Simulation summary

HSE gives As at the O position in O-Hf-Si glass (16.7 at.% Hf and 16.7 at.% Si, balance O) (remark: this method failed its lab check; a learned potential made the glass) a SD of the (+1/0) level above E_V over sites of 0.58 eV, a SD of the (0/-1) level above E_V over sites of 0.51 eV and a SD of the (+1/-1) level above E_V over sites of 0.30 eV.

HSE predicts that Y at the Ti position in O-Ti glass (33.3 at.% Ti, balance O) (remark: this method failed its lab check; a learned potential made the glass) has a SD of the (0/-1) level above E_V over sites of 0.09 eV.